First-principles data

Q: What does r2SCAN+U give for MnFeO3 (Cc)?
A: The volume of the conventional unit cell is 204.0 Å³ and the number of formula units Z is 4.

Task: estimate the SCAN+rVV10 result for CdZn3SSe3 (P3m1).
Answer: cell volume V 183.4 Å³ and number of atoms in the cell 8

Q: What does PBEsol give for Co4P4SeS3 (R3)?
A: The unit cell volume (hexagonal axes) is 469.5 Å³, the number of formula units Z is 3 and the volume per atom is 13.04 Å³.

Q: What does PBE give for BaPbOS (R3m)?
A: The cell volume (hexagonal axes, Z = 3) is 300.7 Å³.

Q: What does r2SCAN give for Hf3Zr2Pb2B8 (P-6m2)?
A: The volume of the conventional unit cell is 197.0 Å³ and the number of atoms in the cell is 15.

Q: What does HSE06 give for In4AlN5 (I-4m2)?
A: The volume of the conventional unit cell (20 atoms) is 286.2 Å³.

Task: estimate the r2SCAN result for CoNi3Pd2 (C2/m).
Answer: unit cell volume 147.2 Å³ and number of atoms in the cell 12

Task: estimate the SevenNet-0 (machine-learned potential) result for TiSiC2 (P63mc).
Answer: unit cell volume 94.09 Å³ and number of atoms in the cell 8